Simulation summary

Q: What does DFT-r2SCAN give for Zn4Mg2Y in No. 71?
A: The interband ε2 (0.5 eV) is 76, the interband ε2 (0.75 eV) is 70, the interband ε2 (1 eV) is 45, the interband ε2 (1.25 eV) is 37, the interband ε2 (1.5 eV) is 29 and the interband ε2 (2 eV) is 17.